Calculated properties

Calculations on Pb2CdTe3 (lead cadmium telluride) in P-3m1 with r²SCAN yield a formation energy of -0.47 eV per atom.
With HISS, we obtain for Mn2InGa in P4/mmm a lowest optical phonon at the zone centre (negative if imaginary) of 73.09 cm⁻¹.
Calculations on Ba2NiFe10Sn2O22 in P-3m1 with r²SCAN+U yield a rms displacement at 298 K (Ba, c) of 0.093 Å, a rms displacement at 298 K (Ba, perpendicular to c) of 0.087 Å, a rms displacement at 298 K (Ni, c) of 0.062 Å, a rms displacement at 298 K (Ni, perpendicular to c) of 0.066 Å, a rms displacement at 298 K (Fe, c) of 0.072 Å and a rms displacement at 298 K (Fe, perpendicular to c) of 0.063 Å.
Calculations on ordered Sc2Te2.5S0.5 in C2/m (evaluated at temperature T = 300 K) with r²SCAN+rVV10 yield a frequency below which heat is carried (50%) of 39 cm-1 and a frequency below which heat is carried (90%) of 83 cm-1.
Calculations on a-Al0.7Ta0.3O1.8 in contact with single-layer MoTe2 with r²SCAN with hybrid band edges (remark: a learned potential made the glass; this method failed its lab check) yield a hole barrier of 4.007 eV.
Calculations on Ge3Si4 in C2/m (same cell size and shape as Pt3Si4) with PBEsol yield a mean distance to the nearest neighbour of 2.444 Å and a mean distance from the Ge site to its 8 nearest neighbours of 2.535 Å.
With self-consistent phonons (a learned potential corrected by r²SCAN+rVV10, on DFT's structure as the potential relaxed it when warm), we obtain for AlSe (aluminum selenide) in R3m a temperature from which it is stable by SCPH in a potential corrected to r2SCAN of 0.0 K, an anharmonicity σ, without zero-point motion, at 600 K by SCPH in a potential corrected to r2SCAN of 0.26, a static frequency of the softest mode that doubles the cell at 600 K by SCPH in a potential corrected to r2SCAN of 16 cm⁻¹, a static frequency of the lowest optical mode at Γ at 600 K by SCPH in a potential corrected to r2SCAN of 62 cm⁻¹, a static frequency of the lowest optical mode at Γ, if it's polar, at 600 K by SCPH in a potential corrected to r2SCAN of 62 cm⁻¹ and a lowest static frequency in the superlattice at 600 K by SCPH in a potential corrected to r2SCAN of 16 cm⁻¹.
Calculations on Cs2InBi2 in C2/m with r²SCAN+rVV10 yield a reflectance (450 nm) of 37 %, a reflectance (550 nm) of 35 %, a reflectance (633 nm) of 35 % and a reflectance (650 nm) of 36 %.
With r²SCAN, we obtain for ordered Zn0.5Hg0.5Se in Cm (uniaxial strain ∥ [001]: -1%) a longest distance from Se to its first shell of neighbours of 2.674 Å and a mean transverse strain of 0.338 %.
Calculations on Bi4GeS4 in P-3m1 with r²SCAN+D4 yield a share of sunlight that a flat surface absorbs of 56 %, a plasmonic quality −ε1/ε2 at 633 nm of 0.00, a reflectance at 633 nm of 43 % and a contrast of the reflectance between polarisations at 633 nm of 9 points.
With PBEsol, we obtain for intermetallic InBi2 in P6/mmm (uniaxial strain ∥ [1-100]: -0.8%) a calculated band gap of 0.00 eV.
Calculations on BaGe7P12 in R-3 (evaluated at temperature T = 600 K) with r²SCAN yield a frequency below which heat is carried in 100 nm grains (50%) of 64 cm-1 and a frequency below which heat is carried in 100 nm grains (90%) of 150 cm-1.
With r²SCAN, we obtain for intermetallic MnAgAu6 in Amm2 a states at Fermi level with spin-orbit coupling of 0.34 per eV per atom.
Calculations on Cr3SBr4Cl3 in P3m1 with r²SCAN+U+rVV10 yield a hole mass (in the ab plane) of 5.7 m_e and a hole mass (along c) of 10 m_e.
With r²SCAN + spin-orbit coupling, we obtain for BaSnS2 (barium tin sulfide) in Pmn21 a r2SCAN gap with the coupling of 1.05 eV. Experiment gives BaSnS2 (monoclinic, P21/c) a band gap of 2.4 eV.
With HSE06, we obtain for Mg2Zn2S3Te in P3m1 a formation energy of -1.06 eV per atom.
Calculations on LiLa4RhO8 in Cmmm with r²SCAN yield a hole mass (along b) of 13 m_e and a hole mass (along a) of 27 m_e.
Calculations on K2Zn4Mn2Si4O15 in Imm2 with r²SCAN+U yield a switching barrier upper bound of 272 meV/atom, a polar well depth upper bound of 109 meV/atom and a non-polar reference's energy above the crystal of 242 meV/atom.
With r²SCAN, we obtain for cubic BaMoO3 a shear modulus of 96 GPa and a Young's modulus of 245 GPa. In the lab, BaMoO3 (Pm-3m) shows a shear modulus of 94 GPa (cubic perovskite).
With r²SCAN+rVV10 with HSE06 band edges, we obtain for HfGe2(010) on a CdF2(110) substrate (remark: this method failed a lab check: a barrier's change between two metals on one substrate) an electron barrier of -0.0519 eV and a hole barrier of 5.28 eV.
With r²SCAN+rVV10, we obtain for CsPaOS2 in P21/m (at 300 K) a frequency below which heat is carried (50%) of 37 cm-1 and a frequency below which heat is carried (90%) of 202 cm-1.
Calculations on S on O's site in β-Ga2O3 in C2/m (site 4i at 0.16 0 0.61) with r²SCAN with HSE06 band edges (remark: further charges may be stable) yield a transition level above valence band (+2/0) of 1.46 eV and a transition level below conduction band (+2/0) of 2.72 eV.
With r²SCAN+rVV10, we obtain for SrYMnSe4 in P21/m a shear modulus of 16.1 GPa, a Young's modulus of 43.4 GPa, a Poisson ratio of 0.35, a density of 5.17 g/cm³, a hydrostatic bulk modulus of 47.3 GPa and a universal anisotropy index of 4.8.
Calculations on SrAgBiS3 (strontium silver bismuth sulfide) in P21/m with r²SCAN+rVV10 yield a hole mass (along b) of 0.50 m_e and a hole mass (at 2° from a) of 8.1 m_e.
Calculations on L12 TiCo3 in Pm-3m with r²SCAN yield an interband ε2 (3 eV) of 21 and an interband ε2 (5 eV) of 8.7.
With HSE06, we obtain for Ni2TiTe3 (nickel titanium telluride) in P21/m a sizes of the largest moments within atomic spheres (Ni) of 0.88 μB.
Calculations on CrRu3Si2 in P4/mmm with r²SCAN yield an absorption of a small sphere in water (400 to 700 nm) of 9.6 μm²/μm³ and an absorption of a small sphere in water (700 to 1350 nm) of 3.9 μm²/μm³.
With r²SCAN, we obtain for intermetallic MgHf2Pd3 in P-3m1 a unscreened plasma energy of free electrons of 4.16 eV, a least unscreened plasma energy over polarisations of 4.05 eV, a lowest plasmon of 12.29 eV, a plasmonic quality −ε1/ε2 at 633 nm of 0.57, a sunlight absorbed by an opaque piece of 38 % and a daylight through a 10 nm film of 51 %.
With Stillinger-Weber (force field), we obtain for zinc-blende HgSe in F-43m (-1% biaxial strain in the (110) plane) a lowest optical phonon at the zone centre (negative if imaginary) of 217.6 cm⁻¹.
With r²SCAN+U+rVV10, we obtain for BiMnF6 (bismuth manganese fluoride) in P21/m a formation energy of -2.68 eV per atom.
Calculations on Na2TiGeO5 in P4/nmm with r²SCAN yield an electrons per atom (filled shells, O 2p) of 5.0 and a band centre from the valence band top (filled shells, O 2p) of -2.17 eV.
With r²SCAN + spin-orbit coupling, we obtain for holes in Na7Al3O8 in P-1 (remark: The holes are so heavy that they may hop rather than move in bands, which the calculation assumes) a Seebeck coefficient at 300 K (doping 1e+18 per cm³) of 758 μV/K, a Seebeck coefficient at 300 K (doping 1e+19 per cm³) of 560 μV/K, a Seebeck coefficient at 300 K (doping 1e+20 per cm³) of 361 μV/K and a Seebeck coefficient at 300 K (doping 1e+21 per cm³) of 160 μV/K.